Simulation summary

compound	symmetry	method	remark	result
MgHgGeSiAsP3	P1	r2SCAN+rVV10	-	conventional cell volume 176.0 Å³; number of formula units Z 1
In2AsSb	P-4m2	PET-OMAD-S (machine-learned potential)	-	conventional cell volume 125.4 Å³; number of formula units Z 1; volume per atom 31.35 Å³
CsBaPS4	Pnma	DFT (r2SCAN)	-	unit cell volume 821.2 Å³; number of formula units Z 4
AlC₂Zr	No. 123	DFT (LDA)	-	conventional cell volume 45.04 Å³; number of atoms in the cell 4; volume per atom 11.26 Å³
BIr₆Ti₂	No. 225	DFT-PBE	-	unit-cell volume (36 atoms) 501.8 Å³; volume per atom 13.94 Å³
NaCuZrO3	Cmcm	DFT (r2SCAN)	-	volume of the conventional unit cell (Z = 4) 335.8 Å³; volume per atom 13.99 Å³
zirconium orthogermanate	No. 125	DFT-PBEsol	-	cell volume V 122.8 Å³; number of formula units Z 2
C₄O₂S₄	No. 14	r2SCAN+D4	-	unit cell volume 336.4 Å³; number of atoms in the cell 20
Al₂O₆Se	No. 58	DFT (r2SCAN)	-	unit cell volume 169.4 Å³; number of atoms in the cell 18
FeVO4	P2/c	DFT-PBE	-	cell volume V (12 atoms) 135.1 Å³
SrSn2Te3	Immm	r2SCAN+rVV10	-	unit cell volume 405.6 Å³; number of atoms in the cell 12
NiO₆Sr₂Te	No. 87	PET-OMat-S (machine-learned potential)	not the ground state	cell volume (20 atoms) 256.9 Å³; volume per atom 12.85 Å³
BeCaO₄	No. 14	r2SCAN+D4	-	volume of the unit cell (Z = 2) 111.9 Å³
B₆Fe₁₂La	No. 166	DFT-PBE	-	cell volume (hexagonal axes) 598.5 Å³; number of formula units Z 3
MgPtSn	No. 216	DFT-PBEsol	-	conventional cell volume (12 atoms) 247.4 Å³
C₃₄H₁₈O₂	No. 5	r2SCAN+rVV10	-	cell volume V 1058 Å³; number of atoms in the cell 108
Br₃ILiMnNa	No. 1	DFT-PBEsol	-	cell volume V (Z = 1) 226.9 Å³
Pt3PdGeSi3	Pm	DFT-PBEsol	-	cell volume V (Z = 1) 121.0 Å³
CLu₅Si₃	No. 193	DFT (r2SCAN)	-	cell volume 360.7 Å³; number of formula units Z 2; volume per atom 20.04 Å³
Al₂InSb₃	No. 156	DFT-PBEsol	-	unit cell volume (Z = 2) 368.7 Å³
CuS₂Sb	No. 156	PET-MAD-S 1.6 (machine-learned potential)	-	unit cell volume (Z = 1) 82.08 Å³
Ce₄N₃O	No. 65	DFT (r2SCAN)	-	unit cell volume (16 atoms) 261.1 Å³
Ni₃WZn₂	No. 123	DFT (r2SCAN)	-	unit cell volume 72.43 Å³; number of formula units Z 1; volume per atom 12.07 Å³
Ca3CuAg2	P4/mmm	BLYP	-	unit-cell volume 152.2 Å³; number of formula units Z 1
Cd₃PbSe₄	No. 160	optB88-vdW	-	volume of the conventional unit cell (hexagonal axes, 24 atoms) 780.3 Å³
Bi₃InTe₆	No. 8	r2SCAN+rVV10	-	conventional cell volume 682.4 Å³; number of atoms in the cell 20; volume per atom 34.12 Å³
Ba₃P₄Sb₂Sr₃	No. 189	r2SCAN+rVV10	-	cell volume V 402.8 Å³; number of formula units Z 1
Cu₃Fe₂MgO₈	No. 12	r2SCAN+U	-	volume of the conventional unit cell 285.6 Å³; number of atoms in the cell 28
CuNaSe	No. 194	DFT (LDA)	-	volume of the unit cell (6 atoms) 112.7 Å³
Rh₄Ru₃	No. 139	DFT (r2SCAN)	-	unit cell volume (14 atoms) 190.8 Å³
In3Al4P4As3	R3m	GFN1-xTB (tight binding)	-	volume of the conventional unit cell (hexagonal axes) 993.0 Å³; number of formula units Z 3
AlInS₃	No. 169	r2SCAN+rVV10	-	volume of the unit cell (30 atoms) 695.7 Å³; volume per atom 23.19 Å³